1. YbIr2 (Fd-3m): r²SCAN crystallographic density Dx 17.57 g/cc, signed distance to the hull of all other phases (positive above) -180 meV atom⁻¹, atomization energy per atom 6.15 eV/atom
2. Co5Pt (R32), double counting: fixed, kelvin: 600: PBEsol+DMFT at 600 K with a fixed double counting, paramagnetic PM-state E_gap (DMFT) 0.0 eV, correlation-induced mass enhancement calculated with DMFT 2.2, γ_DMFT per f.u. 99.3 mJ/(mol K²), largest long-lived local moment along one axis in paramagnetic DMFT 0.9 μB, highest DMFT-calculated instantaneous local moment along the quantization axis 1.67 μB
3. antimony-doped MoSe2 with a dopant concentration of 10^17.5 cm⁻³, grown at 1025 °C and anion share 0.35: r²SCAN log₁₀(p/cm⁻³) 17.24, acceptor energy level 0.105 eV, log₁₀ solid solubility (cm⁻³) 18.03, supersaturation of the dopant -0.141 eV
4. Al2Ti3S6Br6 (P-31m): r²SCAN+rVV10 total magnetic moment per atom 0.00 μB/atom
5. rhombohedral HoOF: r²SCAN crystallographic density Dx 8.62 g/cc, signed distance to the hull of all other phases (positive above) -27 meV atom⁻¹; vs experiment: HoOF (phase not stated): density 8.4 g/cm³
6. Cs6EuTe4 (P-43m): PBE crystallographic density Dx 3.43 g/cc, signed distance to the hull of all other phases (positive above) 78 meV atom⁻¹, atomization energy per atom 2.53 eV/atom
7. CrRh (P6_3/mmc), u: 2.5, j: 0.7, kelvin: 600: PBEsol+DMFT at 600 K with U = 2.5 eV and J = 0.7 eV percentage of magnetic-ion-derived states at the poorer edge of the DMFT gap Eg, reported as 0 if Eg is zero or set by a wide band 0.0 %
8. YMnH8 (Fm-3m): PBEsol wavenumber of the lowest optical phonon at the Γ point -1060 1/cm, maximum phonon frequency ω_max at the Gamma point (no NAC) 1934 1/cm